Computed values

Formula	Symmetry	Theory	Result
PbZrCl2	P-3m1, No. 164	r²SCAN+rVV10	energy above competing phases 68 meV/atom; states at Fermi level 0.21 per eV per atom
Ni2CuAl5	R3m, No. 160	r²SCAN	energy above competing phases 26 meV/atom
(Br2)(Cl2)(ICl3)	P1, No. 1	rev-vdW-DF2	energy above competing phases 59 meV/atom
CsSbTe2	R-3m	PBE	energy above competing phases 14 meV/atom